| compound | space group | system | theory | computed minimum direct energy gap [eV] | measured |
|---|---|---|---|---|---|
| SrSn3O4 | P-62c | - | HSE06 hybrid DFT | 2.391 | - |
| rhombohedral Al4C3 | - | -2% (10-10) biaxial strain | TASK | 2.558 | - |
| cubic perovskite AlLaO3 | - | - | AM05 | 3.531 | AlLaO3 (perovskite, R-3c): band gap 5.6 eV |
| CdPbSe2 (10-10) surface | P6_3mc | slab thickness = 3.7 Å | r2SCAN meta-GGA | 1.850 | - |